Computed values

| compound | space group | theory | calculated Eg [eV] |
|---|---|---|---|
| monoclinic SrMg2Zn2 | C2/m | DFT-PBEsol | 0.00 |